orthorhombic Rb2Li2HfSe4 [C222, No. 21] by PBEsol => volume of the conventional unit cell 520.1 Å³, number of formula units Z 2, volume per atom 28.89 Å³
Na6AsPSe8 [P-4] by MACE-MPA-0 (machine-learned potential) (remark: doubtful) => unit cell volume 413.2 Å³, number of atoms in the cell 16